1. Ta2Mn3Be [R-3m]: PBEsol DOS within ~0.2 eV of E<sub>F</sub> 1.148 states/eV per atom, shear modulus (VRH average) 110.5 GPa, VRH-averaged elastic modulus E 289.7 GPa, elastic stiffness constant C<sub>11</sub> 410.5 GPa, elastic stiffness constant C<sub>12</sub> 218.4 GPa, elastic stiffness constant C<sub>13</sub> 158.1 GPa
2. CdBeTe<sub>2</sub> [Pna2<sub>1</sub>], T = 600 K: r²SCAN+rVV10 a-axis lattice thermal conductivity of a single 100 nm grain 1.3 W/m·K, grain-interior phonon thermal conductivity parallel to b at 100 nm grain size 1.6 W/m·K, lattice contribution to the thermal conductivity along c within one grain of size 100 nm 1.4 W/m·K